| Crystal | Symmetry | System | Functional | Result | lab value |
|---|---|---|---|---|---|
| cubic Al2Y6N | Fm-3m | - | GGA-PBEsol | lowest optical phonon frequency at Γ (imaginary shown as negative) 51.61 cm⁻¹; direction-averaged CLTE at room temperature 10.25 ×10⁻⁶ K⁻¹; Grüneisen coefficient at a temperature of 300 K 1.227; heat capacity at constant pressure (300 K) 216.36 J/(mol K); entropy at 298.15 K 308.79 J/(mol K) | - |
| tetragonal MgCa2NSb | P4/mmm | - | r²SCAN | lowest optical phonon frequency at Γ (imaginary shown as negative) 77.66 cm⁻¹; direction-averaged CLTE at room temperature 12.77 ×10⁻⁶ K⁻¹; in-plane (⊥ c) coefficient of linear thermal expansion at room temperature 13.71 ×10⁻⁶ K⁻¹; linear expansion coefficient α_∥c at room temperature 10.89 ×10⁻⁶ K⁻¹; Grüneisen coefficient at a temperature of 300 K 1.459; heat capacity at constant pressure (300 K) 113.30 J/(mol K) | - |
| trigonal YMg2As2 | P-3m1 | - | PET-OMAD-S (machine-learned potential) | lowest optical phonon frequency at Γ (imaginary shown as negative) 122.2 cm⁻¹; direction-averaged CLTE at room temperature 11.08 ×10⁻⁶ K⁻¹; Grüneisen coefficient at a temperature of 300 K 1.237; heat capacity at constant pressure (300 K) 117.65 J/(mol K); entropy at 298.15 K 163.30 J/(mol K) | - |
| trigonal Mg2CaSb2 | P-3m1 | under 4 GPa | PET-OMAD-S (machine-learned potential) | lowest optical phonon frequency at Γ (imaginary shown as negative) 86.10 cm⁻¹; direction-averaged CLTE at room temperature 11.51 ×10⁻⁶ K⁻¹; in-plane (⊥ c) coefficient of linear thermal expansion at room temperature 5.211 ×10⁻⁶ K⁻¹; linear expansion coefficient α_∥c at room temperature 24.09 ×10⁻⁶ K⁻¹; Grüneisen coefficient at a temperature of 300 K 1.294; heat capacity at constant pressure (300 K) 118.30 J/(mol K) | - |
| tetragonal Ni2ZrSi2 | I4/mmm | - | GGA-PBEsol | lowest optical phonon frequency at Γ (imaginary shown as negative) 171.6 cm⁻¹; direction-averaged CLTE at room temperature 8.511 ×10⁻⁶ K⁻¹; Grüneisen coefficient at a temperature of 300 K 1.728; heat capacity at constant pressure (300 K) 111.60 J/(mol K); entropy at 298.15 K 124.25 J/(mol K) | - |
| cubic Mg4SrK | F-43m | - | r²SCAN | lowest optical phonon frequency at Γ (imaginary shown as negative) 106.6 cm⁻¹; direction-averaged CLTE at room temperature 25.20 ×10⁻⁶ K⁻¹; Grüneisen coefficient at a temperature of 300 K 1.356; heat capacity at constant pressure (300 K) 151.98 J/(mol K); entropy at 298.15 K 235.80 J/(mol K) | - |
| monoclinic CoAs2 | - | - | PET-OMAD-S (machine-learned potential) | lowest optical phonon frequency at Γ (imaginary shown as negative) 92.52 cm⁻¹; direction-averaged CLTE at room temperature 8.320 ×10⁻⁶ K⁻¹; Grüneisen coefficient at a temperature of 300 K 1.331; heat capacity at constant pressure (300 K) 68.94 J/(mol K); entropy at 298.15 K 81.33 J/(mol K) | standard entropy 92.9 J/(mol K) (298 K) |
| rhombohedral ordered Sc0.5Al0.5N | R-3m | - | GGA-PBEsol | lowest optical phonon frequency at Γ (imaginary shown as negative) 167.2 cm⁻¹; direction-averaged CLTE at room temperature 7.849 ×10⁻⁶ K⁻¹; in-plane (⊥ c) coefficient of linear thermal expansion at room temperature 7.923 ×10⁻⁶ K⁻¹; linear expansion coefficient α_∥c at room temperature 7.700 ×10⁻⁶ K⁻¹; Grüneisen coefficient at a temperature of 300 K 1.796; heat capacity at constant pressure (300 K) 36.16 J/(mol K) | - |